crystal & space group & method & VRH shear modulus G [GPa] & aggregate Young's modulus Y (VRH) [GPa] & ν_VRH & isotropic aggregate VP [km/s] & speed of sound (shear waves, polycrystal) [km/s] & elastic Debye temperature θD [K] \\
\hline
Ni₂CuAgIn₂ & #38 & MACE-MPA-0 (machine-learned potential) & 26.36 & 71.61 & 0.358 & 3.865 & 1.816 & 232.4 \\